First-principles data

Calculations on As2Au2Hg in Cmcm (temperature: 600) with self-consistent phonons (a learned potential corrected by r2SCAN+rVV10, on DFT's structure as the potential relaxed it when warm) yield a static frequency of the softest supercell mode at 600 K from SCPH with an r2SCAN-corrected MLIP of 9 1/cm, a lowest static phonon frequency among unit-cell-doubling modes at 600 K from SCPH using an r²SCAN-corrected interatomic potential of 9 1/cm, a static ω(Γ) of the lowest optical branch at T = 600 K (SCPH, ML potential corrected to r2SCAN) of 14 1/cm, an anharmonicity measure σ at 600 K from SCPH with an r2SCAN+rVV10-corrected potential of 0.36, a SCPH volume V at T = 600 K with an interatomic potential corrected to the r2SCAN level of 24.54 Å3/atom and a vibrational free energy at 600 K from SCPH with an r2SCAN-corrected potential of -239.4 meV atom⁻¹.
With self-consistent phonons (a learned potential corrected by r2SCAN+rVV10, on DFT's structure as the potential relaxed it when warm), we obtain for BiK2Rb in P6_3/mmc (temperature: 600) a static frequency of the softest supercell mode at 600 K from SCPH with an r2SCAN-corrected MLIP of -16 1/cm, a lowest static phonon frequency among unit-cell-doubling modes at 600 K from SCPH using an r²SCAN-corrected interatomic potential of 5 1/cm, a static ω(Γ) of the lowest optical branch at T = 600 K (SCPH, ML potential corrected to r2SCAN) of 24 1/cm, an anharmonicity measure σ at 600 K from SCPH with an r2SCAN+rVV10-corrected potential of 0.52 and a σ^A (600 K, SCPH, r2SCAN-corrected MLIP, no zero-point motion) of 0.53.